DFT results

According to HSE06 with spin–orbit coupling, cubic Sr3LaP3 (P213, No. 198) has an undoped Seebeck coefficient α at 900 K (scattering rate ∝ DOS) of 939 uV/K. According to r2SCAN with spin–orbit coupling, orthorhombic ordered Sn0.25Ge0.75Te (Pmn21, No. 31) (remark: The undoped crystal's own electrons and holes change the coefficient by 10 μV/K or more up to 10¹⁸ per cm³ at 600 K and up to 10¹⁹ at 900 K, and the second set's often at heavier doping and lower temperature too. Those values hang on the gap, and on giving electrons and holes the same relaxation time. r2SCAN usually makes a gap too narrow. HSE06 gives these bands a gap of 0.64 eV) has an undoped Seebeck coefficient α at 300 K (scattering rate ∝ DOS) of 306 uV/K, an undoped Seebeck coefficient α at 600 K (scattering rate ∝ DOS) of 267 uV/K and an undoped Seebeck coefficient α at 900 K (scattering rate ∝ DOS) of 207 uV/K. At the r2SCAN with spin–orbit coupling level, rhombohedral KZn4P3 (R-3m, No. 166) (remark: The undoped crystal's own electrons and holes change the coefficient by 10 μV/K or more up to 10¹⁸ per cm³ at 600 K and up to 10¹⁹ at 900 K, and the second set's often at heavier doping and lower temperature too. Those values, of which some even have their sign reversed, hang on the gap, and on giving electrons and holes the same relaxation time. r2SCAN usually makes a gap too narrow. HSE06 gives these bands a gap of 1.17 eV) shows an undoped Seebeck coefficient α at 600 K (scattering rate ∝ DOS) of 93 uV/K. At the r2SCAN with spin–orbit coupling level, trigonal Bi4GeSe7 (P-3m1, No. 164) (remark: The undoped crystal's own electrons and holes change the coefficient by 10 μV/K or more up to 10¹⁸ per cm³ at 300 K, up to 10¹⁹ at 600 K and up to 10²⁰ at 900 K, and the second set's often at heavier doping and lower temperature too. Those values, of which some even have their sign reversed, hang on the gap, and on giving electrons and holes the same relaxation time. r2SCAN usually makes a gap too narrow. HSE06 gives these bands a gap of 0.23 eV) shows an undoped Seebeck coefficient α at 300 K (scattering rate ∝ DOS) of -132 uV/K, an undoped Seebeck coefficient α at 600 K (scattering rate ∝ DOS) of -116 uV/K and an undoped Seebeck coefficient α at 900 K (scattering rate ∝ DOS) of -94 uV/K. According to r2SCAN with spin–orbit coupling, tetragonal Ba3In2O6 (I4/mmm, No. 139) has an undoped Seebeck coefficient α at 900 K (scattering rate ∝ DOS) of -747 uV/K. According to HSE06 with spin–orbit coupling, hexagonal InMo3Se3 (P63/m, No. 176) has an undoped Seebeck coefficient α at 600 K (scattering rate ∝ DOS) of -4 uV/K and an undoped Seebeck coefficient α at 900 K (scattering rate ∝ DOS) of -2 uV/K. At the HSE06 with spin–orbit coupling level, monoclinic Au3SnP7 (P21/m, No. 11) shows an undoped Seebeck coefficient α at 300 K (scattering rate ∝ DOS) of -347 uV/K, an undoped Seebeck coefficient α at 600 K (scattering rate ∝ DOS) of -260 uV/K and an undoped Seebeck coefficient α at 900 K (scattering rate ∝ DOS) of -180 uV/K. At the r2SCAN with spin–orbit coupling level, tetragonal Cu2GaAlSe4 (I-4, No. 82) (remark: The undoped crystal's own electrons and holes change the coefficient by 10 μV/K or more up to 10¹⁸ per cm³ at 900 K, and the second set's often at heavier doping and lower temperature too. Those values hang on the gap, and on giving electrons and holes the same relaxation time. r2SCAN usually makes a gap too narrow. HSE06 gives these bands a gap of 1.73 eV) shows an undoped Seebeck coefficient α at 600 K (scattering rate ∝ DOS) of -802 uV/K and an undoped Seebeck coefficient α at 900 K (scattering rate ∝ DOS) of -519 uV/K. According to HSE06 with spin–orbit coupling, Ag6SeSF2 (P1) has an undoped Seebeck coefficient α at 900 K (scattering rate ∝ DOS) of -667 uV/K. At the r2SCAN with spin–orbit coupling level, trigonal Mo3Se4S2 (P3m1, No. 156) (remark: The undoped crystal's own electrons and holes change the coefficient by 10 μV/K or more up to 10¹⁸ per cm³ at 600 K and up to 10¹⁹ at 900 K, and the second set's often at heavier doping and lower temperature too. Those values, of which some even have their sign reversed, hang on the gap, and on giving electrons and holes the same relaxation time. r2SCAN usually makes a gap too narrow. HSE06 gives these bands a gap of 0.83 eV) shows an undoped Seebeck coefficient α at 300 K (scattering rate ∝ DOS) of -338 uV/K, an undoped Seebeck coefficient α at 600 K (scattering rate ∝ DOS) of -304 uV/K and an undoped Seebeck coefficient α at 900 K (scattering rate ∝ DOS) of -252 uV/K. According to r2SCAN with spin–orbit coupling, orthorhombic Rb2TeSe2 (Cmc21, No. 36) (remark: The undoped crystal's own electrons and holes change the coefficient by 10 μV/K or more up to 10¹⁹ per cm³ at 900 K, and the second set's often at heavier doping and lower temperature too. Those values hang on the gap, and on giving electrons and holes the same relaxation time. r2SCAN usually makes a gap too narrow. HSE06 gives these bands a gap of 1.41 eV) has an undoped Seebeck coefficient α at 600 K (scattering rate ∝ DOS) of -762 uV/K and an undoped Seebeck coefficient α at 900 K (scattering rate ∝ DOS) of -557 uV/K. According to r2SCAN with spin–orbit coupling, hexagonal LiBaAs (P-6m2, No. 187) (remark: The undoped crystal's own electrons and holes change the coefficient by 10 μV/K or more up to 10¹⁸ per cm³ at 900 K, and the second set's often at heavier doping and lower temperature too. Those values hang on the gap, and on giving electrons and holes the same relaxation time. r2SCAN usually makes a gap too narrow. HSE06 gives these bands a gap of 1.20 eV) has an undoped Seebeck coefficient α at 600 K (scattering rate ∝ DOS) of -523 uV/K and an undoped Seebeck coefficient α at 900 K (scattering rate ∝ DOS) of -293 uV/K. According to r2SCAN with spin–orbit coupling, orthorhombic ordered GeTe0.25Se0.75 (Pmn21, No. 31) (remark: The undoped crystal's own electrons and holes change the coefficient by 10 μV/K or more up to 10¹⁸ per cm³ at 600 K and up to 10¹⁹ at 900 K, and the second set's often at heavier doping and lower temperature too. Those values hang on the gap, and on giving electrons and holes the same relaxation time. r2SCAN usually makes a gap too narrow. HSE06 gives these bands a gap of 0.81 eV) has an undoped Seebeck coefficient α at 300 K (scattering rate ∝ DOS) of 522 uV/K, an undoped Seebeck coefficient α at 600 K (scattering rate ∝ DOS) of 145 uV/K and an undoped Seebeck coefficient α at 900 K (scattering rate ∝ DOS) of 59 uV/K. At the r2SCAN with spin–orbit coupling level, orthorhombic Cu2ZnGeSe2S2 (Pmn21, No. 31) (remark: The undoped crystal's own electrons and holes change the coefficient by 10 μV/K or more up to 10¹⁸ per cm³ at 600 K and up to 10¹⁹ at 900 K, and the second set's often at heavier doping and lower temperature too. Those values, of which some even have their sign reversed, hang on the gap, and on giving electrons and holes the same relaxation time. r2SCAN usually makes a gap too narrow. HSE06 gives these bands a gap of 1.45 eV) shows an undoped Seebeck coefficient α at 600 K (scattering rate ∝ DOS) of -521 uV/K and an undoped Seebeck coefficient α at 900 K (scattering rate ∝ DOS) of -346 uV/K. According to r2SCAN with spin–orbit coupling, orthorhombic Ba3AlSb3 (Cmce, No. 64) (remark: The undoped crystal's own electrons and holes change the coefficient by 10 μV/K or more up to 10¹⁸ per cm³ at 600 K and up to 10¹⁹ at 900 K, and the second set's often at heavier doping and lower temperature too. Those values hang on the gap, and on giving electrons and holes the same relaxation time. r2SCAN usually makes a gap too narrow. HSE06 gives these bands a gap of 0.80 eV) has an undoped Seebeck coefficient α at 600 K (scattering rate ∝ DOS) of -307 uV/K and an undoped Seebeck coefficient α at 900 K (scattering rate ∝ DOS) of -244 uV/K. At the r2SCAN with spin–orbit coupling level, LiYbBi (Pnma) (remark: The undoped crystal's own electrons and holes change the coefficient by 10 μV/K or more up to 10²¹ per cm³ at 300 K, up to 10²¹ at 600 K and up to 10²¹ at 900 K, and the second set's often at heavier doping and lower temperature too. Those values, of which some even have their sign reversed, hang on the overlap, and on giving electrons and holes the same relaxation time. r2SCAN can close a real gap; The holes are so heavy that they may hop rather than move in bands, which the calculation assumes) shows an undoped Seebeck coefficient α at 300 K (scattering rate ∝ DOS) of -92 uV/K, an undoped Seebeck coefficient α at 600 K (scattering rate ∝ DOS) of -62 uV/K and an undoped Seebeck coefficient α at 900 K (scattering rate ∝ DOS) of -42 uV/K. According to r2SCAN with spin–orbit coupling, cubic Ba2PbUO6 (Fm-3m, No. 225) (remark: The undoped crystal's own electrons and holes change the coefficient by 10 μV/K or more up to 10¹⁸ per cm³ at 900 K, and the second set's often at heavier doping and lower temperature too. Those values hang on the gap, and on giving electrons and holes the same relaxation time. r2SCAN usually makes a gap too narrow. HSE06 gives these bands a gap of 2.46 eV) has an undoped Seebeck coefficient α at 600 K (scattering rate ∝ DOS) of 1000 uV/K and an undoped Seebeck coefficient α at 900 K (scattering rate ∝ DOS) of 734 uV/K. At the HSE06 with spin–orbit coupling level, tetragonal Ag3SbS4 (I-42m, No. 121) shows an undoped Seebeck coefficient α at 600 K (scattering rate ∝ DOS) of -958 uV/K and an undoped Seebeck coefficient α at 900 K (scattering rate ∝ DOS) of -622 uV/K. According to HSE06 with spin–orbit coupling, Ge3Se2S (C2/m) has an undoped Seebeck coefficient α at 300 K (scattering rate ∝ DOS) of 260 uV/K, an undoped Seebeck coefficient α at 600 K (scattering rate ∝ DOS) of 174 uV/K and an undoped Seebeck coefficient α at 900 K (scattering rate ∝ DOS) of 137 uV/K. According to HSE06 with spin–orbit coupling, orthorhombic Ag5(PO4)F2 (Amm2, No. 38) has an undoped Seebeck coefficient α at 900 K (scattering rate ∝ DOS) of -814 uV/K. According to r2SCAN with spin–orbit coupling, tetragonal BaAg2SiSe4 (I-42m, No. 121) (remark: The undoped crystal's own electrons and holes change the coefficient by 10 μV/K or more up to 10¹⁸ per cm³ at 900 K, and the second set's often at heavier doping and lower temperature too. Those values hang on the gap, and on giving electrons and holes the same relaxation time. r2SCAN usually makes a gap too narrow. HSE06 gives these bands a gap of 1.21 eV) has an undoped Seebeck coefficient α at 600 K (scattering rate ∝ DOS) of -528 uV/K and an undoped Seebeck coefficient α at 900 K (scattering rate ∝ DOS) of -375 uV/K. At the r2SCAN with spin–orbit coupling level, monoclinic Ag3P11 (Cm, No. 8) (remark: The undoped crystal's own electrons and holes change the coefficient by 10 μV/K or more up to 10¹⁸ per cm³ at 900 K, and the second set's often at heavier doping and lower temperature too. Those values hang on the gap, and on giving electrons and holes the same relaxation time. r2SCAN usually makes a gap too narrow. HSE06 gives these bands a gap of 1.44 eV) shows an undoped Seebeck coefficient α at 600 K (scattering rate ∝ DOS) of 741 uV/K and an undoped Seebeck coefficient α at 900 K (scattering rate ∝ DOS) of 496 uV/K. At the r2SCAN with spin–orbit coupling level, half-Heusler ScNiSb (F-43m) (remark: The undoped crystal's own electrons and holes change the coefficient by 10 μV/K or more up to 10¹⁹ per cm³ at 600 K and up to 10²⁰ at 900 K, and the second set's often at heavier doping and lower temperature too. Those values hang on the gap, and on giving electrons and holes the same relaxation time. HSE06 gives these bands a gap of 0.35 eV) shows an undoped Seebeck coefficient α at 300 K (scattering rate ∝ DOS) of 440 uV/K, an undoped Seebeck coefficient α at 600 K (scattering rate ∝ DOS) of 222 uV/K and an undoped Seebeck coefficient α at 900 K (scattering rate ∝ DOS) of 148 uV/K. At the r2SCAN with spin–orbit coupling level, AgCuCdSiTe4 (I-4) (remark: The undoped crystal's own electrons and holes change the coefficient by 10 μV/K or more up to 10¹⁸ per cm³ at 600 K and up to 10¹⁹ at 900 K, and the second set's often at heavier doping and lower temperature too. Those values, of which some even have their sign reversed, hang on the gap, and on giving electrons and holes the same relaxation time. r2SCAN usually makes a gap too narrow. HSE06 gives these bands a gap of 0.96 eV) shows an undoped Seebeck coefficient α at 300 K (scattering rate ∝ DOS) of -830 uV/K, an undoped Seebeck coefficient α at 600 K (scattering rate ∝ DOS) of -410 uV/K and an undoped Seebeck coefficient α at 900 K (scattering rate ∝ DOS) of -272 uV/K.